Computed values

r²SCAN run on CaMgPd2 (space group P4/mmm) finished: ħω_p (intraband, unscreened) = 6.02 eV, lowest of the three principal unscreened plasma energies = 5.53 eV, lowest plasmon energy ħω_pl = 8.68 eV, plasmonic quality factor −ε1/ε2 at 633 nm = 0.81, solar absorptance of an opaque sample = 27 %, visible light transmittance of a 10 nm film = 41 %
r²SCAN run on SrAg5Ge2 (space group Immm) finished: ħω_p (intraband, unscreened) = 4.74 eV, lowest of the three principal unscreened plasma energies = 4.40 eV, lowest plasmon energy ħω_pl = 10.07 eV, plasmonic quality factor −ε1/ε2 at 633 nm = 0.35, solar absorptance of an opaque sample = 41 %, visible light transmittance of a 10 nm film = 37 %
r²SCAN run on Mg3RhGa (space group Pmmn) finished: ħω_p (intraband, unscreened) = 5.59 eV, lowest of the three principal unscreened plasma energies = 5.17 eV, lowest plasmon energy ħω_pl = 12.88 eV, plasmonic quality factor −ε1/ε2 at 633 nm = 0.31, solar absorptance of an opaque sample = 35 %, visible light transmittance of a 10 nm film = 25 %
r²SCAN run on CaAg2Ga4 (space group C2/m) finished: ħω_p (intraband, unscreened) = 5.42 eV, lowest of the three principal unscreened plasma energies = 4.72 eV, lowest plasmon energy ħω_pl = 12.39 eV, plasmonic quality factor −ε1/ε2 at 633 nm = 0.41, solar absorptance of an opaque sample = 30 %, visible light transmittance of a 10 nm film = 18 %
r²SCAN run on MgCo2NiC (space group P4/mmm) finished: ħω_p (intraband, unscreened) = 1.57 eV, lowest of the three principal unscreened plasma energies = 1.48 eV, lowest plasmon energy ħω_pl = 16.43 eV, plasmonic quality factor −ε1/ε2 at 633 nm = 0.20, solar absorptance of an opaque sample = 45 %, visible light transmittance of a 10 nm film = 28 %
r²SCAN run on HfRuGa2 (space group P21/m) finished: ħω_p (intraband, unscreened) = 3.85 eV, lowest of the three principal unscreened plasma energies = 2.70 eV, lowest plasmon energy ħω_pl = 18.31 eV, solar absorptance of an opaque sample = 45 %, visible light transmittance of a 10 nm film = 23 %, hyperbolic window width = 0.00 eV
r²SCAN run on Sc3Pt (space group Pnma) finished: ħω_p (intraband, unscreened) = 1.89 eV, lowest of the three principal unscreened plasma energies = 1.67 eV, lowest plasmon energy ħω_pl = 12.71 eV, plasmonic quality factor −ε1/ε2 at 633 nm = 0.08, solar absorptance of an opaque sample = 48 %, visible light transmittance of a 10 nm film = 29 %
r²SCAN run on Zr5Sn3Se (space group P63/mcm) finished: ħω_p (intraband, unscreened) = 2.33 eV, lowest of the three principal unscreened plasma energies = 1.98 eV, lowest plasmon energy ħω_pl = 16.86 eV, solar absorptance of an opaque sample = 49 %, visible light transmittance of a 10 nm film = 28 %, hyperbolic window width = 0.00 eV